DFT results

1. La3Y3Ta2O14 (space group Pm): PBEsol conventional cell volume 302.6 Å³, number of formula units Z 1, volume per atom 13.75 Å³
2. NaGaCl3Br (space group Cc, #9): MACE-MPA-0 (machine-learned potential) (remark: doubtful: it relaxed to a cell whose proportions differ from the given one's by over 8%) conventional cell volume 820.6 Å³, number of formula units Z 4
3. In5P2As3 (space group Imm2, #44): r²SCAN conventional cell volume 547.1 Å³, number of formula units Z 2, volume per atom 27.36 Å³
4. BaV2O6·H2O (space group P212121, #19): PBEsol, at 300 K with vibrations, on the crystal relaxed again in that conventional cell volume (Z = 4) 659.5 Å³
5. Co4NiSi10 (space group R-3m, #166): r²SCAN conventional cell volume (hexagonal axes, 45 atoms) 565.4 Å³, volume per atom 12.56 Å³
6. B2NSb (space group P-6m2): LDA conventional cell volume (Z = 1) 57.16 Å³
7. LiNi8Ga3O16 (space group Pm, #6): r²SCAN conventional cell volume 268.2 Å³, number of atoms in the cell 28, volume per atom 9.580 Å³
8. HgNiTi2O6 (space group R-3, #148): r²SCAN+U conventional cell volume (hexagonal axes, Z = 6) 675.0 Å³
9. B1 cesium fluoride: SCAN conventional cell volume (Z = 4) 214.9 Å³
10. defect chalcopyrite HgAl2Se4: PBE conventional cell volume 376.0 Å³, number of atoms in the cell 14
11. ScAlP2 (space group I-42d, #122): HSE06+D3 conventional cell volume 355.4 Å³, number of formula units Z 4
12. calcite-type gallium borate: PET-OMAD-S (machine-learned potential) conventional cell volume (hexagonal axes) 258.4 Å³, number of atoms in the cell 30